Computed values

Crystal, Space group, Theory, Result
monoclinic GaAuAgMg2, #11, r²SCAN, resistivity times mean free path along worst axis 21.5 ×10⁻¹⁶ Ω m²
orthorhombic Ga2Mg5Ca, #71, r²SCAN, resistivity times mean free path along worst axis 18.7 ×10⁻¹⁶ Ω m²
triclinic NiO2Cl, #2, r2SCAN+U+rVV10, resistivity times mean free path along worst axis 192 ×10⁻¹⁶ Ω m²; spin polarisation of current 100 %
monoclinic Mg2Ag4F9, #15, r²SCAN, resistivity times mean free path along worst axis 590 ×10⁻¹⁶ Ω m²; spin polarisation of current -100 %
rhombohedral SnHf4S8, #166, r²SCAN, resistivity times mean free path along worst axis 881 ×10⁻¹⁶ Ω m²
tetragonal PdSc2YO, #123, r²SCAN, resistivity times mean free path along worst axis 16.4 ×10⁻¹⁶ Ω m²; spin polarisation of current 16 %
orthorhombic SnInBa2Te5, #36, r2SCAN+rVV10, resistivity times mean free path along worst axis 646 ×10⁻¹⁶ Ω m²
monoclinic InZn3Ir2Ca2, #8, r²SCAN, resistivity times mean free path along worst axis 37.2 ×10⁻¹⁶ Ω m²